Calculated properties

Calculations on FeSc₃C₄ [Immm] with DFT (PBE) yield a unit cell volume (Z = 2) of 178.4 Å³. With r2SCAN+U+rVV10, we obtain for Cs4Mn3InCl12 [Im-3m] a volume of the conventional unit cell of 1100 Å³ and a number of atoms in the cell of 40. With PBEsol+U, we obtain for delafossite ScAgO₂ [R-3m] a unit-cell volume (hexagonal axes) of 162.3 Å³ and a number of atoms in the cell of 12. Calculations on MgBaS₂O₈ [R-3] with DFT (r2SCAN) yield a cell volume (hexagonal axes, 36 atoms) of 457.3 Å³ and a volume per atom of 12.70 Å³. Calculations on Al₂PdSe₄ [I-42m] with DFT (r2SCAN) yield a unit-cell volume (14 atoms) of 335.2 Å³. Calculations on La₄AsPBr₄ [C2/m] with rev-vdW-DF2 yield a volume of the conventional unit cell of 641.9 Å³ and a number of atoms in the cell of 20. Calculations on ZrNbSi2Bi2 [P4mm] with mBEEF yield a unit cell volume of 120.0 Å³ and a number of atoms in the cell of 6. Calculations on Ni₂₁B₆Sb₂ [Fm-3m] with DFT (r2SCAN) yield a unit-cell volume (Z = 4) of 1155 Å³. With DFT (r2SCAN), we obtain for La2O3 [R-3m] a conventional cell volume (hexagonal axes, 15 atoms) of 292.0 Å³. With DFT (r2SCAN), we obtain for Ti₂Zr₃HfN₆ [Amm2] a unit cell volume (Z = 2) of 270.5 Å³ and a volume per atom of 11.27 Å³. Calculations on Sc2HfTiIr4 [Immm] with DFT (r2SCAN) yield a cell volume V of 261.8 Å³, a number of formula units Z of 2 and a volume per atom of 16.36 Å³. With SevenNet-0 (machine-learned potential), we obtain for In2PAs [P-4m2] a unit cell volume (4 atoms) of 111.0 Å³.